First-principles data

We ran PBE0 on substitutional Sr on the Hf site next to substitutional W on the Hf site in hafnium zirconate (HfZrO$_4$) in Pc (an ordered alloy) and found that its metastable E(3−/4−) - E$_{VBM}$ is 5.61 eV.
When substitutional F on the O site next to substitutional Mg on the Zr site in baddeleyite (zirconium oxide) is calculated with DFT (r2SCAN) (remark: the host may rearrange around F_O–Mg_Zr(+1)), the metastable E(+/0) - E$_{VBM}$ is 0.59 eV.
When substitutional Mg on the Hf site next to substitutional W on the Hf site in monoclinic hafnium dioxide in P2$_1$/c is calculated with hybrid DFT (HSE06) (remark: the host may rearrange around Mg_Hf–W_Hf(+2)), the metastable E(2+/+) - E$_{VBM}$ is 1.12 eV and the metastable E$_{CBM}$ - E(2+/+) is 4.57 eV.
We ran PBE0 on substitutional N on the O site in zinc(II) oxide (ZnO) and found that its metastable E(2+/+) - E$_{VBM}$ is 0.70 eV and its metastable E(+/0) - E$_{VBM}$ is 0.72 eV.
When substitutional C on the N site next to substitutional Hf on the Al site in aluminium nitride (AlN) is calculated with hybrid DFT (HSE06), the metastable E(3+/2+) - E$_{VBM}$ is 0.23 eV and the metastable E$_{CBM}$ - E(3+/2+) is 5.37 eV.
We ran hybrid DFT (HSE06) on N vacancy in wurtzite GaN in P63mc and found that its metastable E(3+/2+) - E$_{VBM}$ is 0.47 eV, its metastable E$_{CBM}$ - E(3+/2+) is 2.73 eV, its metastable E(2+/+) - E$_{VBM}$ is 0.38 eV and its metastable E$_{CBM}$ - E(2+/+) is 2.81 eV.
When a Zn vacancy next to H in an interstitial position in zinc blende ZnS in F$\bar{4}$3m is calculated with DFT (r2SCAN), the metastable acceptor ionization energy (0/−) is 0.22 eV.